Task: estimate the SevenNet-0 (machine-learned potential) result for Hf4Nb4Ni3Pd (I4mm, tetragonal).
Answer: Hill-averaged shear modulus GH 20.58 GPa, Young's modulus (Voigt–Reuss–Hill average) 58.82 GPa, Γ-point frequency of the computational cell's topmost phonon branch 184.8 cm^-1, enthalpy of mixing ΔH_mix from the P4/nmm end members HfNbPd and HfNbNi 14.01 meV per atom, Poisson's ratio νH in the Hill approximation 0.429 and longitudinal sound speed in the polycrystalline material 3.882 km/s

Task: estimate the DFT-PBEsol result for Ge5Si3 (P-4m2).
Answer: Hill-averaged shear modulus GH 53.64 GPa, Young's modulus (Voigt–Reuss–Hill average) 131.2 GPa, elastic constant C11 158.7 GPa, elastic constant C12 26.52 GPa and elastic constant C13 52.26 GPa